Simulation summary

In12Bi3Sb in P4/mmm
functional: r²SCAN+rVV10
lightness (L*): 92
color coordinate a*: 2
b* coordinate in CIELAB colour space: 1
C* value in CIELAB color space: 2

KZnNpSe3 in Cmcm
functional: r²SCAN+rVV10 shifted to the HSE06 gap
long-wavelength index of refraction: 2.41
high-frequency dielectric constant ε∞: 5.80
RI at 589 nm: 2.64
Δn (long-wavelength limit): 0.332
refractive-index anisotropy at 589 nm: 0.586
photon energy at which the direct absorption coefficient reaches 1 μm⁻¹: 1.80 eV

diamond cubic Si in Fd-3m, pair made of a substitutional antimony impurity and chlorine at an interstitial site
functional: HSE06
remark: Sb_Si–Cl_i(+2) is lower with its parts further apart
net magnetic moment of the defect with charge +2: 0 Bohr magnetons

MgIn2N2 in R-3m
functional: r2SCAN
high-frequency dielectric constant ε∞: 9.01
ionic contribution to the dielectric constant: 11.3
refractive index: 3.00
birefringence magnitude: 0.344
reflectivity below the band gap: 0.250
high-frequency polarizability α∞: 12.6 Å³ per formula unit